r2SCAN predicts that AlBNP [Pmm2, No. 25] (uniaxially strained by -2.4% along [001]) has a maximum first-shell Al–neighbour separation r_max of 1.905 Å and a strain averaged over the two transverse directions of 0.659 %.